DFT results

* Si4Ti2WZr (space group I-4m2): GGA-PBEsol density ρ 6.092 g/cm³, average nearest-neighbor distance 2.514 Å, lattice constant a 5.093 Å, c-axis lattice parameter 10.15 Å, ⟨dNN⟩ (Si site, 6-fold coordination) 2.544 Å
* AsK2S3Tl (space group P213): r2SCAN+rVV10 cell volume per atom 28.4 Å³ per atom
* ScAlO3 (space group R3c): GGA-PBEsol (remark: without LO-TO splitting) maximum zone-center phonon frequency (no LO-TO splitting) 703 cm^-1
* PbCl2 (space group Pca21): r2SCAN+rVV10 enthalpy of formation -1.44 eV/atom; vs expt.: PbCl2 (PbCl2 structure, Pnma): formation enthalpy -359.6 kJ/mol